First-principles data

strained cells' stresses (r²SCAN) run on BiSbTe4 (P3m1), temperature: 600, bands: hse06, carriers: holes, doping: 19 finished: AMSET input longitudinal modulus = 37 GPa